Task: estimate the r2SCAN with HSE06 band edges result for interstitial H in Ba2CaC6O6N6 (space group R-3).
Answer: E(1-/1+) - E_VBM 3.78 eV and E_CBM - E(1-/1+) 2.25 eV